r2SCAN+rVV10 run on KLaI4 (P2/m, No. 10) finished: normalized first moment of the occupied I 5p projected density of states about the VBM = -1.19 eV
r2SCAN+rVV10 run on Li2AgSbBr6 (R3) finished: normalized first moment of the occupied Br 4p projected density of states about the VBM = -2.40 eV